Calculated properties

Compound	Space group	Method	Result
MgSb2Zr	Imm2	r2SCAN+rVV10	unit cell volume 411.5 Å³; number of formula units Z 4
Hf2SnO6	P-3m1	r2SCAN+rVV10	unit-cell volume 109.7 Å³; number of atoms in the cell 9; volume per atom 12.19 Å³
SrCaO2	P4/mmm	vdW-DF-cx	cell volume V 61.80 Å³; number of formula units Z 1
ScBa2BiO6	P4/mmm	DFT (LDA)	cell volume V (10 atoms) 145.7 Å³; volume per atom 14.57 Å³
GeSi9	R3m	DFT-PBEsol	unit cell volume (hexagonal axes) 608.5 Å³; number of formula units Z 3
GeSi2	P-3m1	Tersoff (force field)	conventional cell volume (Z = 2) 125.1 Å³
PbRuO3	P21/m	r2SCAN+D3(BJ)	conventional cell volume (Z = 2) 130.7 Å³
Ge23RuN32	P-43m	r2SCANh	unit-cell volume 552.2 Å³; number of atoms in the cell 56
SrAg2F8	I422	vdW-DF-cx	volume of the unit cell (Z = 2) 348.4 Å³
CeCrO6Os	P312	r2SCAN+U	cell volume 110.9 Å³; number of formula units Z 1
H2Ca2O3	P-3m1	r2SCAN+rVV10	volume of the unit cell (7 atoms) 82.19 Å³
CsPt	P6_3/mmc	DFT-r2SCAN	unit cell volume 147.3 Å³; number of formula units Z 2; volume per atom 36.82 Å³
FMnO	P4_12_12	DFT-PBE	volume of the unit cell (Z = 4) 130.0 Å³
HfW	P4/nmm	SG4	volume of the conventional unit cell 73.16 Å³; number of atoms in the cell 4
LiO	P4_2/mmc	MACE-MPA-0 (machine-learned potential)	unit cell volume 45.03 Å³; number of atoms in the cell 4
Cu3Sn	R-3m	DFT-r2SCAN	conventional cell volume (hexagonal axes, Z = 9) 521.6 Å³
LiAg2MoO3F3	R3	DFT-PBEsol	cell volume V (hexagonal axes) 387.4 Å³; number of formula units Z 3
Cr2HgSe4	Fd-3m	DFT-r2SCAN	conventional cell volume 1270 Å³; number of formula units Z 8
NbTe2Ti2	I4/mmm	vdW-DF2	unit cell volume 246.1 Å³; number of formula units Z 2
half-Heusler PtSnU	-	DFT-r2SCAN	cell volume V 296.0 Å³; number of atoms in the cell 12
LaCo2Si2	Fmmm	SevenNet-l3i5 (machine-learned potential)	cell volume (20 atoms) 323.2 Å³
BaCl5Fe	C2/c	DFT-r2SCAN	unit cell volume (28 atoms) 719.9 Å³
As2Ge2Te5	P-3m1	DFT (LDA)	unit cell volume (Z = 1) 231.8 Å³
pyrite P2Pt	-	PET-MAD-S 1.6 (machine-learned potential)	volume of the conventional unit cell 188.3 Å³; number of formula units Z 4